DFT results

LuYInGa (P4mm)
functional: MACE-MPA-0 (machine-learned potential)
remark: doubtful: it relaxed to a cell whose proportions differ from the given one's by over 8%
unit cell volume: 97.29 Å³
number of atoms in the cell: 4